DFT results

With r2SCAN+rVV10 shifted to the HSE06 gap, we obtain for CsK4AgP2 (P63/mmc) a theoretical energy difference ΔE (absorption onset minus band gap) of 0.60 eV, an optical absorption edge at 10 μm⁻¹ (direct transitions only) of 2.23 eV, an α_dir(589 nm) of 6.0 per μm and a limiting efficiency of a 0.5-micrometre-thick solar cell based on the direct absorption spectrum of 18.5 %.
Calculations on Rb6AmO6 (R-3, rhombohedral) with r2SCAN shifted to the HSE06 gap yield a theoretical energy difference ΔE (absorption onset minus band gap) of 0.06 eV, an optical absorption edge at 10 μm⁻¹ (direct transitions only) of 3.00 eV, an α_dir(589 nm) of 0.00 per μm and a limiting efficiency of a 0.5-micrometre-thick solar cell based on the direct absorption spectrum of 7.8 %.